PBEsol predicts that tetragonal TiAu$_4$ [I4/m, #87] has a cell volume V (10 atoms) of 165.2 Å³.
PBE predicts that rhombohedral Y$_3$Pt$_7$Al$_2$ [R-3m, #166] has a cell volume V (hexagonal axes) of 662.8 Å³ and a number of formula units Z of 3.
PBEsol predicts that AlNi [C2/m] has a cell volume V of 251.7 Å³, a number of formula units Z of 10 and a volume per atom of 12.58 Å³.
r²SCAN+D3(BJ) predicts that Ti6Hf2NbIn3 [Cmmm] has a cell volume V of 449.0 Å³ and a number of atoms in the cell of 24.
PET-OMat-S (machine-learned potential) predicts that TaTiSi2 [Pmc21] has a cell volume V (8 atoms) of 120.9 Å³ and a volume per atom of 15.11 Å³.
HSEsol gives hexagonal Hg$_3$AsSe$_4$Br [P6$_3$mc, #186] a cell volume V (Z = 2) of 492.1 Å³.
PBEsol gives monoclinic Cu$_4$In$_3$AlO$_8$ [P2/m, #10] a cell volume V (16 atoms) of 203.5 Å³.
r2SCAN gives CsMnFeSb2 [P42/mmc] a cell volume V (10 atoms) of 306.8 Å³.